Computed values

HSE06 + SOC predicts that GeSn (Sn content 12.5%)/Ge (substrate: Ge(001)) has a theoretical band gap of Ge of 0.716 eV.